{"compound": "Zr4AuGeC2", "space_group": "P-6m2, hexagonal", "method": "r2SCAN", "volume-normalized absorption cross section of a small nanosphere in water (400–700 nm) [μm²/μm³]": 15, "volume-normalized absorption cross section of a small nanosphere in water (700–1350 nm) [μm²/μm³]": 7.0}
{"compound": "La2Zn2Al3", "space_group": "C2/m, monoclinic", "method": "r2SCAN", "volume-normalized absorption cross section of a small nanosphere in water (400–700 nm) [μm²/μm³]": 12, "volume-normalized absorption cross section of a small nanosphere in water (700–1350 nm) [μm²/μm³]": 4.2}
{"compound": "SrNi2Sn", "space_group": "R-3m", "method": "r2SCAN", "volume-normalized absorption cross section of a small nanosphere in water (400–700 nm) [μm²/μm³]": 27, "volume-normalized absorption cross section of a small nanosphere in water (700–1350 nm) [μm²/μm³]": 8.4}
{"compound": "Sr2PdCu3Ga4", "space_group": "P-4m2, tetragonal", "method": "r2SCAN", "volume-normalized absorption cross section of a small nanosphere in water (400–700 nm) [μm²/μm³]": 29, "volume-normalized absorption cross section of a small nanosphere in water (700–1350 nm) [μm²/μm³]": 3.6}
{"compound": "La6Sb2PSe3", "space_group": "C2/m, monoclinic", "method": "r2SCAN+rVV10", "volume-normalized absorption cross section of a small nanosphere in water (400–700 nm) [μm²/μm³]": 10, "volume-normalized absorption cross section of a small nanosphere in water (700–1350 nm) [μm²/μm³]": 18}
{"compound": "Mg6PtAu", "space_group": "R-3m, rhombohedral", "method": "r2SCAN", "volume-normalized absorption cross section of a small nanosphere in water (400–700 nm) [μm²/μm³]": 14, "volume-normalized absorption cross section of a small nanosphere in water (700–1350 nm) [μm²/μm³]": 6.7}
{"compound": "ScB2C", "space_group": "Pbam, orthorhombic", "method": "r2SCAN", "volume-normalized absorption cross section of a small nanosphere in water (400–700 nm) [μm²/μm³]": 20, "volume-normalized absorption cross section of a small nanosphere in water (700–1350 nm) [μm²/μm³]": 9.2}
{"compound": "BiPd3O6", "space_group": "Cmmm, orthorhombic", "method": "r2SCAN", "volume-normalized absorption cross section of a small nanosphere in water (400–700 nm) [μm²/μm³]": 14, "volume-normalized absorption cross section of a small nanosphere in water (700–1350 nm) [μm²/μm³]": 7.3}
{"compound": "As2Se3", "space_group": "P-31c, trigonal", "method": "r2SCAN+rVV10", "volume-normalized absorption cross section of a small nanosphere in water (400–700 nm) [μm²/μm³]": 7.9, "volume-normalized absorption cross section of a small nanosphere in water (700–1350 nm) [μm²/μm³]": 2.2}
{"compound": "MgSb3", "space_group": "Cmcm, orthorhombic", "method": "r2SCAN+rVV10", "volume-normalized absorption cross section of a small nanosphere in water (400–700 nm) [μm²/μm³]": 15, "volume-normalized absorption cross section of a small nanosphere in water (700–1350 nm) [μm²/μm³]": 3.0}
{"compound": "La3Al5", "space_group": "Cmcm", "method": "r2SCAN", "volume-normalized absorption cross section of a small nanosphere in water (400–700 nm) [μm²/μm³]": 17, "volume-normalized absorption cross section of a small nanosphere in water (700–1350 nm) [μm²/μm³]": 5.4}
{"compound": "Pd2GaAl", "space_group": "P21, monoclinic", "method": "r2SCAN", "volume-normalized absorption cross section of a small nanosphere in water (400–700 nm) [μm²/μm³]": 16, "volume-normalized absorption cross section of a small nanosphere in water (700–1350 nm) [μm²/μm³]": 5.5}
{"compound": "Sc2FeCuC", "space_group": "P4/mmm", "method": "r2SCAN", "volume-normalized absorption cross section of a small nanosphere in water (400–700 nm) [μm²/μm³]": 17, "volume-normalized absorption cross section of a small nanosphere in water (700–1350 nm) [μm²/μm³]": 8.6}
{"compound": "La2Ir4AuAs3", "space_group": "P-4m2", "method": "r2SCAN", "volume-normalized absorption cross section of a small nanosphere in water (400–700 nm) [μm²/μm³]": 12, "volume-normalized absorption cross section of a small nanosphere in water (700–1350 nm) [μm²/μm³]": 4.8}
{"compound": "LaIrAl", "space_group": "Pbcm", "method": "r2SCAN", "volume-normalized absorption cross section of a small nanosphere in water (400–700 nm) [μm²/μm³]": 14, "volume-normalized absorption cross section of a small nanosphere in water (700–1350 nm) [μm²/μm³]": 4.5}
{"compound": "ZrTiCS", "space_group": "P-3m1", "method": "r2SCAN", "volume-normalized absorption cross section of a small nanosphere in water (400–700 nm) [μm²/μm³]": 20, "volume-normalized absorption cross section of a small nanosphere in water (700–1350 nm) [μm²/μm³]": 6.3}
{"compound": "Ca2Ir2GeSi", "space_group": "P4mm, tetragonal", "method": "r2SCAN", "volume-normalized absorption cross section of a small nanosphere in water (400–700 nm) [μm²/μm³]": 20, "volume-normalized absorption cross section of a small nanosphere in water (700–1350 nm) [μm²/μm³]": 4.9}
{"compound": "La2Mg4PdAu", "space_group": "Amm2, orthorhombic", "method": "r2SCAN", "volume-normalized absorption cross section of a small nanosphere in water (400–700 nm) [μm²/μm³]": 21, "volume-normalized absorption cross section of a small nanosphere in water (700–1350 nm) [μm²/μm³]": 5.0}
{"compound": "Ba2AuGa5", "space_group": "Cmcm", "method": "r2SCAN", "volume-normalized absorption cross section of a small nanosphere in water (400–700 nm) [μm²/μm³]": 14, "volume-normalized absorption cross section of a small nanosphere in water (700–1350 nm) [μm²/μm³]": 4.9}
{"compound": "BaLa2ScO5", "space_group": "Immm, orthorhombic", "method": "r2SCAN", "volume-normalized absorption cross section of a small nanosphere in water (400–700 nm) [μm²/μm³]": 7.8, "volume-normalized absorption cross section of a small nanosphere in water (700–1350 nm) [μm²/μm³]": 10}
{"compound": "Cu2ZnSbS4", "space_group": "I-42m", "method": "r2SCAN", "volume-normalized absorption cross section of a small nanosphere in water (400–700 nm) [μm²/μm³]": 8.0, "volume-normalized absorption cross section of a small nanosphere in water (700–1350 nm) [μm²/μm³]": 4.9}
{"compound": "SrAuAl", "space_group": "P-6m2, hexagonal", "method": "r2SCAN", "volume-normalized absorption cross section of a small nanosphere in water (400–700 nm) [μm²/μm³]": 41, "volume-normalized absorption cross section of a small nanosphere in water (700–1350 nm) [μm²/μm³]": 7.5}
{"compound": "ScCu4P2", "space_group": "R-3m", "method": "r2SCAN", "volume-normalized absorption cross section of a small nanosphere in water (400–700 nm) [μm²/μm³]": 14, "volume-normalized absorption cross section of a small nanosphere in water (700–1350 nm) [μm²/μm³]": 4.0}
{"compound": "ZrCuP", "space_group": "P4/nmm, tetragonal", "method": "r2SCAN", "volume-normalized absorption cross section of a small nanosphere in water (400–700 nm) [μm²/μm³]": 14, "volume-normalized absorption cross section of a small nanosphere in water (700–1350 nm) [μm²/μm³]": 5.3}